DFT results

HfVO4 (C2/m) | r2SCAN+U | vibrational entropy S_vib at T = 50 K: 7.2 J/(mol K) | vibrational entropy S_vib at T = 100 K: 27.0 J/(mol K) | vibrational entropy S_vib at T = 200 K: 72.6 J/(mol K) | vibrational entropy S_vib at T = 298 K: 112.2 J/(mol K) | vibrational entropy S_vib at T = 600 K: 200.4 J/(mol K) | vibrational entropy S_vib at T = 1000 K: 273.0 J/(mol K)
Ti2FeIn (P4/mmm) | r2SCAN | hull distance: 20 meV per atom | atomization energy per atom: 4.33 eV/atom | DOS at E_F: 0.57 per eV per atom | band-structure Sommerfeld coefficient γ_band: 5.40 mJ/(mol K²) | crystal density: 6.72 g/cc
AgMnO3 (P4/mbm) | r2SCAN+U | hull distance: 142 meV per atom | DOS at E_F: 0.28 per eV per atom | band-structure Sommerfeld coefficient γ_band: 3.30 mJ/(mol K²) | crystal density: 6.81 g/cc
Ag2Cr3SbS8 (R-3m) | r2SCAN | molar heat capacity at constant volume at 50 K: 69 J/(mol K) | molar heat capacity at constant volume at 100 K: 168 J/(mol K) | molar heat capacity at constant volume at 200 K: 277 J/(mol K) | molar heat capacity at constant volume at 298 K: 312 J/(mol K) | molar heat capacity at constant volume at 600 K: 340 J/(mol K) | molar heat capacity at constant volume at 1000 K: 346 J/(mol K)
ZrAgZnIn (Pmmm) | r2SCAN | hull distance: 90 meV per atom | atomization energy per atom: 3.32 eV/atom | DOS at E_F: 0.64 per eV per atom | band-structure Sommerfeld coefficient γ_band: 6.04 mJ/(mol K²) | crystal density: 8.25 g/cc
Ti2MnPt3 (P4/mmm) | r2SCAN | hull distance: 9 meV per atom | atomization energy per atom: 5.85 eV/atom | DOS at E_F: 0.42 per eV per atom | band-structure Sommerfeld coefficient γ_band: 5.94 mJ/(mol K²) | crystal density: 13.43 g/cc | formation energy with SOC: -0.902 eV/atom
TiAu5 (Cmmm), at 15 GPa | PBEsol+DMFT | Sommerfeld parameter γ: 20.610 mJ/(mol K²)
LaRhN (P4_2/mmc) | r2SCAN | hull distance: 9 meV per atom | atomization energy per atom: 5.73 eV/atom | DOS at E_F: 0.31 per eV per atom | band-structure Sommerfeld coefficient γ_band: 2.22 mJ/(mol K²) | crystal density: 7.87 g/cc
V6AlSb (Pm-3) | PBEsol+DMFT | Sommerfeld parameter γ: 55.280 mJ/(mol K²)
LaCN2F (Cmcm) | PET-OMAD-S (machine-learned potential) | lowest optical phonon frequency at Γ (imaginary shown as negative): 83.58 cm⁻¹ | linear CTE α_avg (300 K): 18.10 ×10⁻⁶ K⁻¹ | heat-capacity-weighted average of the mode Grüneisen parameters at 300 K: 2.056 | constant-pressure heat capacity (Cp) at 300 K: 97.00 J/(mol K) | standard entropy at 298.15 K: 115.80 J/(mol K)
Hf3Fe2Ru (P4/mmm) | r2SCAN | hull distance: 42 meV per atom | atomization energy per atom: 6.16 eV/atom | DOS at E_F: 0.23 per eV per atom | band-structure Sommerfeld coefficient γ_band: 3.24 mJ/(mol K²) | crystal density: 12.98 g/cc | formation energy with SOC: -0.385 eV/atom
Ni2Zn3Si (Fd-3m) | r2SCAN | hull distance: 0.0 meV per atom | atomization energy per atom: 3.39 eV/atom | DOS at E_F: 0.28 per eV per atom | band-structure Sommerfeld coefficient γ_band: 3.90 mJ/(mol K²) | crystal density: 7.64 g/cc
NbPtGa2 (P4/mmm) | r2SCAN | hull distance: 122 meV per atom | atomization energy per atom: 4.95 eV/atom | DOS at E_F: 0.47 per eV per atom | band-structure Sommerfeld coefficient γ_band: 4.44 mJ/(mol K²) | crystal density: 11.39 g/cc | formation energy with SOC: -0.487 eV/atom
Mg2C3 (magnesium sesquicarbide) (C2/m) | PBEsol | lowest optical phonon frequency at Γ (imaginary shown as negative): 229.8 cm⁻¹ | linear CTE α_avg (300 K): 11.15 ×10⁻⁶ K⁻¹ | heat-capacity-weighted average of the mode Grüneisen parameters at 300 K: 1.402 | constant-pressure heat capacity (Cp) at 300 K: 87.80 J/(mol K) | standard entropy at 298.15 K: 76.00 J/(mol K)
CaYMn2O6 (Pmn21) | r2SCAN+U | hull distance: 0.0 meV per atom | DOS at E_F: 0.14 per eV per atom | band-structure Sommerfeld coefficient γ_band: 3.4 mJ/(mol K²) | crystal density: 5.15 g/cc
Fe4CoZn5 (P4/mmm), with the lattice vectors of Fe4CoAl5 | PBEsol+DMFT | Sommerfeld parameter γ: 216.5 mJ/(mol K²)